Q: What does SevenNet-l3i5 (machine-learned potential) give for intermetallic Ti4IrCu in P4/mmm, #123?
A: The cell volume per atom is 15.7 Å³/atom.

Q: What does r²SCAN+rVV10 give for the cesium sodium cadmium sulfide CsNaCdS2 in I-4m2, #119?
A: The ΔHf is -1.17 eV atom⁻¹.

Task: estimate the r²SCAN shifted to the HSE06 gap result for the niobium rhodium indium antimonide Nb2Rh2InSb in I-42d, #122.
Answer: RI (long-wavelength limit) 4.51, ε∞ 20.3, refractive index n (λ = 589 nm) 6.35, birefringence in the long-wavelength limit 0.032, birefringence (λ = 589 nm) 0.171 and threshold energy for direct absorption of 1 per micrometer 1.18 eV

Task: estimate the r²SCAN result for A15 Mo3Ga.
Answer: bulk modulus B 244 GPa